Calculated properties

Task: estimate the r2SCAN meta-GGA result for Al₂Cu₃NiZr₂ (P3m1) (remark: metallic, and in good metals electrons carry most of the heat).
Answer: bulk modulus divided by modulus of rigidity 1.91, longitudinal acoustic velocity 6.04 km/s, speed of sound (transverse waves) 3.35 km/s, mean sound speed 3.74 km/s, TD 450 K and glass limit of κ_lat 1.2 W/(m K)

Task: estimate the r2SCAN meta-GGA result for Sn₃NiLa (I4mm) (remark: metallic, and in good metals electrons carry most of the heat).
Answer: bulk modulus divided by modulus of rigidity 2.90, longitudinal acoustic velocity 3.78 km/s, speed of sound (transverse waves) 1.84 km/s, mean sound speed 2.06 km/s, TD 213 K and glass limit of κ_lat 0.50 W/(m K)

Task: estimate the r2SCAN meta-GGA result for FeLa₃SiS₇ (P6₃).
Answer: bulk modulus divided by modulus of rigidity 2.27, longitudinal acoustic velocity 4.82 km/s, speed of sound (transverse waves) 2.54 km/s, mean sound speed 2.84 km/s, TD 300 K and glass limit of κ_lat 0.69 W/(m K)

Q: What does r2SCAN meta-GGA give for Zr₆As₂N (C2/m) (remark: metallic, and in good metals electrons carry most of the heat)?
A: The bulk modulus divided by modulus of rigidity is 1.93, the longitudinal acoustic velocity is 5.82 km/s, the speed of sound (transverse waves) is 3.22 km/s, the mean sound speed is 3.59 km/s, the TD is 403 K and the glass limit of κ_lat is 0.97 W/(m K).

Task: estimate the r2SCAN+U result for CrMnF₄ (P2₁/c).
Answer: bulk modulus divided by modulus of rigidity 3.16, longitudinal acoustic velocity 5.51 km/s, speed of sound (transverse waves) 2.60 km/s, mean sound speed 2.93 km/s, TD 370 K and glass limit of κ_lat 1.1 W/(m K)

Q: What does r2SCAN meta-GGA give for Ga₂SiF₆ (Pnnm)?
A: The bulk modulus divided by modulus of rigidity is 2.39, the longitudinal acoustic velocity is 2.67 km/s, the speed of sound (transverse waves) is 1.38 km/s, the mean sound speed is 1.55 km/s, the TD is 179 K and the glass limit of κ_lat is 0.46 W/(m K).

Task: estimate the r2SCAN meta-GGA result for RhCoHf₂ (P4/mmm) (remark: metallic, and in good metals electrons carry most of the heat).
Answer: bulk modulus divided by modulus of rigidity 2.67, longitudinal acoustic velocity 4.44 km/s, speed of sound (transverse waves) 2.22 km/s, mean sound speed 2.49 km/s, TD 291 K and glass limit of κ_lat 0.76 W/(m K)

Task: estimate the r2SCAN meta-GGA result for CuRh₄Ti₃ (P4/mmm) (remark: metallic, and in good metals electrons carry most of the heat).
Answer: bulk modulus divided by modulus of rigidity 4.56, longitudinal acoustic velocity 5.44 km/s, speed of sound (transverse waves) 2.24 km/s, mean sound speed 2.54 km/s, TD 312 K and glass limit of κ_lat 0.94 W/(m K)

Task: estimate the r2SCAN+rVV10 result for KGeTe₃ (P-1).
Answer: bulk modulus divided by modulus of rigidity 2.40, longitudinal acoustic velocity 2.44 km/s, speed of sound (transverse waves) 1.26 km/s, mean sound speed 1.41 km/s, TD 128 K and glass limit of κ_lat 0.26 W/(m K)

Q: What does r2SCAN meta-GGA give for Ru₇Lu₄Ge₆ (Im-3m) (remark: metallic, and in good metals electrons carry most of the heat)?
A: The bulk modulus divided by modulus of rigidity is 1.91, the longitudinal acoustic velocity is 5.06 km/s, the speed of sound (transverse waves) is 2.81 km/s, the mean sound speed is 3.13 km/s, the TD is 366 K and the glass limit of κ_lat is 0.92 W/(m K).

Task: estimate the r2SCAN meta-GGA result for Hf₃Sc₅ (Pmm2) (remark: metallic, and in good metals electrons carry most of the heat).
Answer: bulk modulus divided by modulus of rigidity 1.67, longitudinal acoustic velocity 4.44 km/s, speed of sound (transverse waves) 2.56 km/s, mean sound speed 2.85 km/s, TD 295 K and glass limit of κ_lat 0.65 W/(m K)

Q: What does r2SCAN meta-GGA give for PrGeSi (Imma) (remark: metallic, and in good metals electrons carry most of the heat)?
A: The bulk modulus divided by modulus of rigidity is 3.69, the longitudinal acoustic velocity is 4.14 km/s, the speed of sound (transverse waves) is 1.85 km/s, the mean sound speed is 2.09 km/s, the TD is 221 K and the glass limit of κ_lat is 0.55 W/(m K).